First-principles data

Within DFT-PBEsol, V6C5 (space group P3112) is found to have a volume of the conventional unit cell (Z = 3) of 313.2 Å³. Within DFT-PBE, V3Al9Sn (space group P63/mmc, No. 194) is found to have a volume of the conventional unit cell of 433.7 Å³, a number of atoms in the cell of 26 and a volume per atom of 16.68 Å³. Within vdW-DF-cx, orthorhombic PtGe is found to have a volume of the conventional unit cell (8 atoms) of 133.2 Å³ and a volume per atom of 16.65 Å³. NaMg4PAs2 (space group P4/mmm, No. 123) was studied in DFT-HSE06, where its volume of the conventional unit cell equals 188.2 Å³ and its number of formula units Z equals 1. Within DFT-r2SCAN, BaSrTl2I6 (space group R3, No. 146) is found to have a volume of the conventional unit cell (hexagonal axes, 30 atoms) of 1508 Å³. Within r2SCAN+rVV10, TaW7 (space group Im-3m, No. 229) is found to have a volume of the conventional unit cell (16 atoms) of 256.0 Å³. AgBPb (space group P63/mmc, No. 194) was studied in PET-OMAD-S (machine-learned potential), where its volume of the conventional unit cell (6 atoms) equals 115.1 Å³ and its volume per atom equals 19.18 Å³. Within DFT-HSE06, Li2KAsI6 (space group R-3, No. 148) is found to have a volume of the conventional unit cell (hexagonal axes) of 1173 Å³ and a number of atoms in the cell of 30. Within DFT-r2SCAN, AuRhSnSe3 (space group Cmcm, No. 63) is found to have a volume of the conventional unit cell (Z = 4) of 552.0 Å³. Within DFT-r2SCAN, RbTlAgF6 (space group C2, No. 5) is found to have a volume of the conventional unit cell (18 atoms) of 357.8 Å³. Nb2SnB3 (space group Cmmm, No. 65) was studied in DFT-r2SCAN, where its volume of the conventional unit cell equals 927.4 Å³, its number of formula units Z equals 12 and its volume per atom equals 12.88 Å³. Within DFT-r2SCAN, Ru2FeSi (space group Fm-3m) is found to have a volume of the conventional unit cell (16 atoms) of 202.9 Å³. monoclinic AlNbO4 was studied in DFT-HSE06, where its volume of the conventional unit cell (Z = 4) equals 280.1 Å³ and its volume per atom equals 11.67 Å³. Mn2Rh5ZnB2 (space group P4/mbm, No. 127) was studied in DFT-r2SCAN, where its volume of the conventional unit cell (Z = 2) equals 248.8 Å³. Within DFT-r2SCAN, Ca3La4Cr2N8 (space group C2/m) is found to have a volume of the conventional unit cell of 540.3 Å³ and a number of atoms in the cell of 34. Zn2Al3 (space group R-3m, No. 166) was studied in DFT-PBEsol, where its volume of the conventional unit cell (hexagonal axes, Z = 3) equals 231.8 Å³.